DFT results

## trigonal NiNaIO6 (space group P312), at 300 K
r2SCAN results
median heat-carrier speed in the most thermally conductive direction: 3.1 km/s
median lifetime of phonons carrying heat along the best-conducting direction: 12 ps

## orthorhombic BiSeBr (space group Pnma), at 300 K
r2SCAN+rVV10 results
median heat-carrier speed in the most thermally conductive direction: 1.1 km/s
median lifetime of phonons carrying heat along the best-conducting direction: 7.7 ps

## MgTiO3 (space group P-1), at 600 K
r2SCAN results
median velocity of phonons carrying heat along the worst-conducting direction: 2.1 km/s
median lifetime of heat-carrying phonons along the direction of lowest thermal conductivity: 5.1 ps

## orthorhombic GaScBa2S5 (space group Cmc21), at 300 K
r2SCAN+rVV10 results
median heat-carrier speed in the most thermally conductive direction: 1.6 km/s
median lifetime of phonons carrying heat along the best-conducting direction: 9.5 ps

## rhombohedral Pt3CuO8 (space group R-3m), at 600 K
r2SCAN+rVV10 results
median heat-carrier speed in the most thermally conductive direction: 2.7 km/s
median lifetime of phonons carrying heat along the best-conducting direction: 12 ps

## GeSbSe (space group Pnna), at 300 K
r2SCAN+rVV10 results
median velocity of phonons carrying heat along the worst-conducting direction: 0.97 km/s
median lifetime of heat-carrying phonons along the direction of lowest thermal conductivity: 84 ps

## Co2TeO3 (space group C2/c), at 600 K
r2SCAN+U results
median heat-carrier speed in the most thermally conductive direction: 2.4 km/s
median lifetime of phonons carrying heat along the best-conducting direction: 6.3 ps

## monoclinic MoVO5 (space group Cm), at 300 K
r2SCAN+U results
median heat-carrier speed in the most thermally conductive direction: 3.5 km/s
median lifetime of phonons carrying heat along the best-conducting direction: 6.3 ps

## trigonal In2Ca2S5 (space group P-3m1), at 600 K
r2SCAN+rVV10 results
median heat-carrier speed in the most thermally conductive direction: 1.8 km/s
median lifetime of phonons carrying heat along the best-conducting direction: 7.5 ps

## TaN (space group I41md), at 600 K
r2SCAN results
median heat-carrier speed in the most thermally conductive direction: 1.9 km/s
median lifetime of phonons carrying heat along the best-conducting direction: 72 ps

## monoclinic Cr3AgO8 (space group C2/m), at 300 K
r2SCAN+U results
median heat-carrier speed in the most thermally conductive direction: 2.0 km/s
median lifetime of phonons carrying heat along the best-conducting direction: 2.2 ps

## MnPd2O6 (space group P-31m), at 300 K
r2SCAN+rVV10 results
median velocity of phonons carrying heat along the worst-conducting direction: 1.4 km/s
median lifetime of heat-carrying phonons along the direction of lowest thermal conductivity: 45 ps

## orthorhombic La4O4Se3 (space group Amm2), at 600 K
r2SCAN results
median velocity of phonons carrying heat along the worst-conducting direction: 1.8 km/s
median lifetime of heat-carrying phonons along the direction of lowest thermal conductivity: 10 ps

## orthorhombic Ca2BN2H (space group Pnma), at 300 K
r2SCAN results
median heat-carrier speed in the most thermally conductive direction: 2.6 km/s
median lifetime of phonons carrying heat along the best-conducting direction: 3.6 ps

## trigonal PtCs2C2 (space group P-3m1), at 300 K
r2SCAN results
median heat-carrier speed in the most thermally conductive direction: 6.3 km/s
median lifetime of phonons carrying heat along the best-conducting direction: 2.8 ps

## monoclinic ZrMnSe3 (space group P21/m), at 300 K
r2SCAN+rVV10 results
median velocity of phonons carrying heat along the worst-conducting direction: 1.4 km/s
median lifetime of heat-carrying phonons along the direction of lowest thermal conductivity: 16 ps